compound, space group, theory, remark, result
LaY3Ni8, R3m, r²SCAN, -, D(EF) 0.37 per eV per atom
LaNa2SbTe4, P2/m, TASK, doubtful, CBM effective mass 0.30 m_e